Simulation summary

We ran PET-MAD-S 1.6 (machine-learned potential) on SrMg2Au2Sn2 in R-3m and found that its unit cell volume (hexagonal axes) is 500.3 Å³ and its number of atoms in the cell is 21.
We ran r2SCAN on La3Ni3Al2 in Pnma and found that its unit cell volume (Z = 4) is 696.3 Å³.
We ran LDA on SnSiGeO6 in P2 and found that its unit cell volume (9 atoms) is 152.3 Å³.
When HfWMn4 in F-43m is calculated with r2SCAN, the unit cell volume is 309.3 Å³ and the number of atoms in the cell is 24.
When Au2AgSn in P4/mmm is calculated with vdW-DF3-opt2, the unit cell volume is 76.97 Å³ and the number of atoms in the cell is 4.
We ran PET-MAD-S 1.6 (machine-learned potential) on ZrTa2 in I4/mmm and found that its unit cell volume is 119.0 Å³, its number of formula units Z is 2 and its volume per atom is 19.84 Å³.
When LiBePdBr5 in Pm is calculated with r2SCAN+rVV10, the unit cell volume is 200.3 Å³ and the number of atoms in the cell is 8.
We ran r2SCANh on Lu2MgTaO5N in P2_1 and found that its unit cell volume (Z = 2) is 223.4 Å³ and its volume per atom is 11.17 Å³.
When Ru3Ir2Co5 in P3m1 is calculated with PET-OMat-S (machine-learned potential), the unit cell volume is 127.3 Å³, the number of atoms in the cell is 10 and the volume per atom is 12.73 Å³.
When Dy6Ni16Si7 in Fm-3m is calculated with r2SCAN, the unit cell volume (Z = 4) is 1665 Å³.
When Fe17Pt2 in Fmmm is calculated with r2SCAN, the unit cell volume (Z = 4) is 942.4 Å³.
When zinc-blende GaSb in F-43m is calculated with MACE-MPA-0 (machine-learned potential), the unit cell volume (8 atoms) is 238.7 Å³ and the volume per atom is 29.84 Å³.
When WGeSi in I4mm is calculated with PBEsol, the unit cell volume is 84.85 Å³ and the number of atoms in the cell is 6.
When CsCl-type YMg is calculated with r2SCAN+rVV10, the unit cell volume (2 atoms) is 55.04 Å³.
When Pt5PdGe3 in Amm2 is calculated with PBEsol, the unit cell volume (18 atoms) is 270.6 Å³ and the volume per atom is 15.03 Å³.
When Ca2Au5Si2 in P4/mmm is calculated with r2SCAN, the unit cell volume is 174.2 Å³ and the number of formula units Z is 1.